Simulation summary

Bi3(TeO6)(BO3) in P63 / AM05 / volume of the conventional unit cell: 395.9 Å³ / number of atoms in the cell: 28
rhombohedral Cu2AgIn4 in R-3m / DFT-r2SCAN / volume of the conventional unit cell (hexagonal axes, Z = 3): 435.4 Å³ / volume per atom: 20.73 Å³
rhombohedral Mg2LaNbO6 in R3 / DFT-r2SCAN / cell volume (hexagonal axes, 30 atoms): 359.5 Å³
trigonal SrMgAl2Si2 in P-3m1 / PET-MAD-S 1.6 (machine-learned potential) / unit cell volume: 123.8 Å³ / number of atoms in the cell: 6
KCr2ThO8 in C2 / r2SCAN+U / volume of the conventional unit cell: 441.8 Å³ / number of atoms in the cell: 24
monoclinic Cd3Hg9S10Se2 in Pm / DFT-PBEsol / cell volume: 622.2 Å³ / number of atoms in the cell: 24
Sc2VZn in P4/mmm / r2SCAN+rVV10 (remark: not the ground state; doubtful) / unit cell volume (4 atoms): 72.73 Å³
monoclinic Hf3Ni2Si2Ge2 in Cm / r2SCAN+rVV10 / cell volume V: 275.2 Å³ / number of atoms in the cell: 18